According to r2SCAN+rVV10, F6 Nb1 V1 (space group P21/c) has a mean atomic volume of 13.8 Å³ per atom.
At the GGA-PBEsol level, Sr3Au2 (space group R-3) shows a theoretical density of 6.83 g/cm³ and a total DOS at the Fermi energy of 0.56 per eV per atom.